{"compound": "La6TeS12", "space_group": "R-3", "method": "DFT-PBEsol", "calculated band gap Eg [eV]": 0.0}